orthorhombic FeNbP (Pnma) by GGA-PBEsol → magnetic moment 0.00 μB/formula unit
cubic Rh2Ca (Fd-3m) by GGA-PBEsol → magnetic moment 0.00 μB/formula unit
orthorhombic PtPd4Mn (Cmmm) by r²SCAN → magnetic moment 5.69 μB/formula unit
hexagonal W7Ti2CsSi18N36 (P-6m2) by r²SCAN (remark: the magnetic order is undecided) → magnetic moment 0.95 μB/formula unit
monoclinic VP2 (C2/m) by r²SCAN → magnetic moment 0.00 μB/formula unit
tetragonal Bi2SrRaFr2 (P-4m2) by r²SCAN+rVV10 → magnetic moment 0.00 μB/formula unit
rhombohedral W2KN3 (R3m) by r²SCAN → magnetic moment 0.00 μB/formula unit
hexagonal TlGe3VO9 (P-6c2) by PBE+U → magnetic moment 0.00 μB/formula unit
monoclinic TiMnMg2N4 (P2/m) by GGA-PBEsol → magnetic moment 0.00 μB/formula unit
tetragonal Ga4Rh5Fe (P4/mmm) by HSE (remark: other calculations of this phase find no net moment) → magnetic moment 4.62 μB/formula unit
trigonal CsRuP2O8 (P-3) by r²SCAN → magnetic moment 0.00 μB/formula unit
tetragonal CuHf2Ge2PS (P4/nmm) by GGA-PBEsol → magnetic moment 0.00 μB/formula unit
tetragonal Mg4CsP3 (P4/mmm) by HSEsol → magnetic moment 0.00 μB/formula unit
tetragonal Fe7MnN2 (P4/mmm) by r²SCAN (remark: another spin order may be lower) → magnetic moment 22.48 μB/formula unit
tetragonal AgTlF2 (P4/mmm) by r²SCAN → magnetic moment 0.00 μB/formula unit
monoclinic Ca5Ge3O11 (C2/m) by HSE → magnetic moment 0.00 μB/formula unit
NaFe4N4 (P-3m1) by r²SCAN → magnetic moment 0.00 μB/formula unit
InAsO4 (Cmcm) by HSE → magnetic moment 0.00 μB/formula unit
orthorhombic ThGaN (Cmcm) by r²SCAN → magnetic moment 0.00 μB/formula unit
monoclinic CoNaO2 (C2/m) by GGA-PBE (remark: another spin order may be lower) → magnetic moment 2.0 μB/formula unit
SnGe2O6 (P42/mnm) by r²SCAN+U → magnetic moment 0.00 μB/formula unit
orthorhombic TiNiMgO4 (Imma) by r²SCAN+U → magnetic moment 0.00 μB/formula unit
tetragonal PtRhCo6 (P4/mmm) by r²SCAN → magnetic moment 13.29 μB/formula unit
V4CoSe8 (C2/m) by HSE (remark: another spin order may be lower) → magnetic moment 7.00 μB/formula unit
trigonal ReTe2 (P-3m1) by LAK (remark: another spin order may be lower) → magnetic moment 2.20 μB/formula unit
orthorhombic Ni2CoTa (Amm2) by r²SCAN → magnetic moment 0.00 μB/formula unit
tetragonal Ti2FeCaO6 (P42/nmc) by r²SCAN+U → magnetic moment 4.0 μB/formula unit
triclinic MnSeSN3Cl2 (P-1) by r²SCANh (remark: another spin order may be lower) → magnetic moment 2.0 μB/formula unit
triclinic NbMnF6 (P-1) by r²SCAN+U+rVV10 (remark: the magnetic order is undecided) → magnetic moment 0.00 μB/formula unit
cubic AlP by HSE → magnetic moment 0.00 μB/formula unit
Ce2Y2FeCo3Si4 (Cmm2) by r²SCAN (remark: the magnetic order is undecided) → magnetic moment 0.00 μB/formula unit
rhombohedral TeO3 (R-3) by r²SCAN+rVV10 → magnetic moment 0.00 μB/formula unit